We ran r²SCAN on cubic Mg2Pb (Fm-3m, cubic) and found that its conventional cell volume (12 atoms) is 316.2 Å³.